Q: What does DFT (PBEsol) give for Hg3ZnSeSTe2 in Amm2, #38?
A: The cell volume V (16 atoms) is 463.3 Å³ and the volume per atom is 28.96 Å³.

Task: estimate the DFT (PBE) result for Rb3NaSn4 in Cmcm, #63.
Answer: cell volume V 1323 Å³ and number of atoms in the cell 32